DFT results

Compound, Symmetry, Functional, Result
L21 TaFe2Ga, -, MS2, unit cell volume 199.1 Å³; number of formula units Z 4
double perovskite YNMO, -, r²SCAN, unit cell volume 215.4 Å³; number of atoms in the cell 20
M'-yttrium tantalate, -, SevenNet-0+D3(BJ) (machine-learned potential), volume of the unit cell (Z = 2) 148.9 Å³
CoPd4In, Cmmm, r²SCAN, unit cell volume 182.2 Å³; number of formula units Z 2; volume per atom 15.18 Å³
NaPd5As2, Immm, r²SCAN, unit cell volume 277.0 Å³; number of atoms in the cell 16
Rb3Sm2HoTe6, C2/m, r2SCAN+rVV10, cell volume V (24 atoms) 897.4 Å³
V3GeC, Cmcm, r²SCAN, volume of the unit cell 238.0 Å³; number of formula units Z 4
NaLuTaReO8, I-4, r²SCAN, volume of the unit cell 296.9 Å³; number of formula units Z 2; volume per atom 12.37 Å³